DFT results

Ti4Ni3Cu in Pmmm
functional: PET-OMat-S (machine-learned potential)
cell volume V: 110.3 Å³
number of formula units Z: 1

Sc5Ir4Si10 in P4/mbm
functional: r²SCAN
cell volume V: 622.1 Å³
number of formula units Z: 2

GaLaNi2 in R-3m
functional: GGA-PBEsol
cell volume V (hexagonal axes, Z = 3): 212.0 Å³
volume per atom: 17.67 Å³

BrCs2I5Zr in I4mm
functional: LDA
cell volume V: 692.4 Å³
number of atoms in the cell: 18

MgRuAgSi in F-43m
functional: SCAN
cell volume V: 226.9 Å³
number of formula units Z: 4

MnNiPtTa in Pmmm
functional: r²SCAN
cell volume V: 55.16 Å³
number of formula units Z: 1
volume per atom: 13.79 Å³

PbS5Sn4 in I4/mmm
functional: optB88-vdW
cell volume V: 525.6 Å³
number of atoms in the cell: 20

spinel CdAl2S4 in Fd-3m
functional: r2SCAN+rVV10
cell volume V: 1082 Å³
number of atoms in the cell: 56

wurtzite cadmium(II) sulfide in P6_3mc
functional: Stillinger-Weber (force field)
cell volume V: 99.33 Å³
number of atoms in the cell: 4
volume per atom: 24.83 Å³

Hg2Li3Mg2 in R-3m
functional: r²SCAN
cell volume V (hexagonal axes, 21 atoms): 402.8 Å³

I3NaSn in Pnma
functional: HSE
cell volume V (20 atoms): 793.6 Å³

Zr3Fe in Cmcm
functional: r²SCAN
cell volume V (Z = 4): 319.0 Å³

AuPdZn10 in C2/m
functional: HISS
cell volume V: 348.6 Å³
number of formula units Z: 2

AsPoRh in P2_13
functional: r2SCAN+rVV10
cell volume V (12 atoms): 250.1 Å³
volume per atom: 20.84 Å³

As3B4In4Sb5 in Pmm2
functional: PET-MAD-S 1.6 (machine-learned potential)
cell volume V: 374.9 Å³
number of formula units Z: 1

Cd4Hg2S3Se2Te in Cm
functional: GGA-PBEsol
cell volume V (Z = 2): 659.4 Å³
volume per atom: 27.48 Å³

wurtzite beryllium telluride
functional: GFN1-xTB (tight binding)
cell volume V (Z = 2): 85.67 Å³

cubic perovskite BaFeO3
functional: HISS
cell volume V (5 atoms): 60.76 Å³

S2Se4Zr3 in C2/m
functional: r2SCAN+D3(BJ)
cell volume V (18 atoms): 445.5 Å³

CoGaGeNi in P2_1
functional: r²SCAN
cell volume V: 96.88 Å³
number of formula units Z: 2

AsN3Sc4 in Pm-3m
functional: r²SCAN
cell volume V (8 atoms): 111.3 Å³

NaMoSe3 in Pm-3m
functional: PET-MAD-S 1.6 (machine-learned potential)
cell volume V: 124.1 Å³
number of formula units Z: 1
volume per atom: 24.81 Å³

AlIn4P3Sb2 in Imm2
functional: PET-MAD-S 1.6 (machine-learned potential)
cell volume V: 560.2 Å³
number of formula units Z: 2

Hf5InN4 in C2/m
functional: BEEF-vdW
cell volume V: 287.9 Å³
number of atoms in the cell: 20